Simulation summary

Q: What does r²SCAN give for BaNi2Cu (R-3m, #166)?
A: The field gradient Vzz (Ba) is -12.8 ×10²¹ V/m², the field gradient's asymmetry (Ba) is 0.00, the quadrupole coupling size (Ba) is 73.0 MHz, the highest NQR line (Ba) is 36.5 MHz, the field gradient Vzz (Ni) is 3.05 ×10²¹ V/m² and the field gradient's asymmetry (Ni) is 0.00.